Simulation summary

- CrTiWC₃ (P6̄m2, #187), ordered P6̄m2 structure with 0% unlike-atom pairs: HSE06 (remark: doubtful: it includes the strain energy of another functional's geometry) relative energy vs. P3m1 ordering 1.685 meV/atom